[r2SCAN meta-GGA] CaGaGe [P63/mmc]: elastic modulus c11 = 129 GPa, elastic modulus c12 = 35.1 GPa, elastic modulus c13 = 34.8 GPa, elastic modulus c33 = 58.8 GPa, elastic modulus c44 = 43.2 GPa
[r2SCAN meta-GGA] PdAu4Zn [C2/m]: elastic modulus c44 = 51.9 GPa, elastic modulus c55 = 28.8 GPa, elastic modulus c66 = 38.7 GPa, elastic modulus c15 = 1.7 GPa, elastic modulus c25 = 9.4 GPa, elastic modulus c35 = -12.2 GPa
[r2SCAN meta-GGA] Cr3Mn3P2 [C2]: elastic modulus c46 = -9.2 GPa
[r2SCAN meta-GGA] Ti3AuAl2 [Cmmm]: elastic modulus c11 = 174 GPa, elastic modulus c12 = 115 GPa, elastic modulus c13 = 95.6 GPa, elastic modulus c22 = 172 GPa, elastic modulus c23 = 95.1 GPa, elastic modulus c33 = 195 GPa
[r2SCAN+rVV10] AuSbSe [Cm]: elastic modulus c11 = 33.2 GPa, elastic modulus c12 = 24.0 GPa, elastic modulus c13 = 27.5 GPa, elastic modulus c22 = 128 GPa, elastic modulus c23 = 51.1 GPa, elastic modulus c33 = 78.4 GPa
[r2SCAN+rVV10] PbIBr [Pnma]: elastic modulus c11 = 31.6 GPa, elastic modulus c12 = 12.7 GPa, elastic modulus c13 = 10.2 GPa, elastic modulus c22 = 38.3 GPa, elastic modulus c23 = 18.9 GPa, elastic modulus c33 = 25.9 GPa
[r2SCAN meta-GGA] HfMnRuIr [F-43m]: elastic modulus c11 = 307 GPa, elastic modulus c12 = 160 GPa, elastic modulus c44 = 98.9 GPa
[r2SCAN+rVV10] C4H3CuI2N2 [P21/c]: elastic modulus c11 = 20.3 GPa, elastic modulus c12 = 11.1 GPa, elastic modulus c13 = 9.5 GPa, elastic modulus c22 = 25.5 GPa, elastic modulus c23 = 18.5 GPa, elastic modulus c33 = 109 GPa